r2SCAN+U+rVV10 run on Tl3CrBrCl4 in No. 127 finished: unit cell volume (18 atoms) = 517.9 Å³, volume per atom = 28.77 Å³